DFT results

1. Sr2Au3Ga [Pmm2], Si-on-Ga substitution, 1 out of 4: r2SCAN density of states within about 0.4 eV of the Fermi level 0.476 states/eV per atom
2. B11 TiAu [P4/nmm], Ag substituting for Au, 12.5% Ag: r2SCAN density of states within about 0.4 eV of the Fermi level 0.536 states/eV per atom
3. AlB2-type scandium diboride, Sr-on-Sc substitution, 1 out of 8: r2SCAN density of states within about 0.4 eV of the Fermi level 0.283 states/eV per atom
4. SrZn4Ge3 [P4/mmm]: AM05 density of states within about 0.4 eV of the Fermi level 0.217 states/eV per atom